DFT results

Formula	Space group	Method	Result
PbZrS3	Pnma	PET-OMat-S (machine-learned potential)	cell volume (20 atoms) 501.6 Å³; volume per atom 25.08 Å³
trigonal MoTl2O4	-	DFT-r2SCAN	unit cell volume (14 atoms) 276.6 Å³
FeTiSb4	I422, No. 97	DFT-PBE	volume of the unit cell 254.0 Å³; number of formula units Z 2
Sn2Ga3Cu3	P4mm, No. 99	DFT-r2SCAN	cell volume V (Z = 1) 139.0 Å³
Co3Ta	Pmmn, No. 59	EAM (force field)	unit-cell volume (Z = 2) 98.22 Å³; volume per atom 12.28 Å³
Nowotny–Juza ZnLiN	-	r2SCAN+rVV10	cell volume 114.1 Å³; number of atoms in the cell 12
Zn2Ir2CoFeNb2	P-4m2, No. 115	DFT-r2SCAN	unit cell volume (Z = 1) 114.1 Å³
Nb2SrO4	Pmm2, No. 25	DFT-r2SCAN	cell volume 187.7 Å³; number of atoms in the cell 14
dhcp Au	-	PET-OMat-S (machine-learned potential)	unit cell volume (4 atoms) 71.84 Å³; volume per atom 17.96 Å³
ordered Rb1.5Na0.5Se	Ibam, No. 72	r2SCAN+rVV10	unit cell volume 855.8 Å³; number of atoms in the cell 24
GaSrSbO5	C2/c, No. 15	DFT-r2SCAN	unit cell volume 429.4 Å³; number of atoms in the cell 32
SnZrPb2O6	P4/mmm, No. 123	DFT-PBEsol	conventional cell volume 137.9 Å³; number of atoms in the cell 10